Simulation summary

Crystal	Symmetry	Method	Formation energy from the elements [eV/atom]
CsRb2OsO4	I-4m2	r2SCAN meta-GGA	-1.49